Calculated properties

- Zr2ZnIn3(116) slab (I4_1md): r2SCAN (remark: on the first side of (116), N next to Zn and Zr, H to Zr) r2SCAN dissociative adsorption energy of NH3 (adjacent fragments) -1.57 eV
- KV(SO4)2 (R-3): r2SCAN+U modulus of rigidity (G) 26.1 GPa, modulus of elasticity 59.2 GPa, ν 0.13, ρ_calc 2.97 g/cm3, K 21.5 GPa, elastic anisotropy index Aᵁ 2.8